{"compound": "WSe₂/GaSe vdW heterojunction", "method": "r2SCAN+rVV10 with HSE06 band edges", "remark": "this method failed a lab check: barrier for holes", "VBO (GaSe − WSe₂) [eV]": -1.095}
{"compound": "ZrSSe/WSeTe vdW heterojunction", "method": "r2SCAN+rVV10 with HSE06 band edges", "remark": "unreliable, as it has next to no gap; this method failed a lab check: barrier for holes", "VBO (WSeTe − ZrSSe) [eV]": 1.26}
{"compound": "W₀.₅Mo₀.₅S₂/MoTe₂ vdW heterojunction", "method": "r2SCAN+rVV10 with HSE06 band edges", "remark": "this method failed a lab check: barrier for holes", "VBO (MoTe2 − W0.5Mo0.5S2) [eV]": 0.924}
{"compound": "W₀.₂₅Mo₀.₇₅Se₂/HfNCl vdW heterojunction", "method": "r2SCAN+rVV10 with HSE06 band edges", "remark": "this method failed a lab check: barrier for holes", "VBO (HfNCl − W0.25Mo0.75Se2) [eV]": -1.945}
{"compound": "PtSSe/GaS vdW heterojunction", "method": "r2SCAN+rVV10 with HSE06 band edges", "remark": "this method failed a lab check: barrier for holes", "VBO (GaS − PtSSe) [eV]": -0.842}
{"compound": "MoO3 on ZrSSe", "method": "r2SCAN+rVV10 with HSE06 band edges", "remark": "unreliable, as it has next to no gap; this method failed a lab check: barrier for holes", "VBO (ZrSSe − MoO₃) [eV]": 2.513}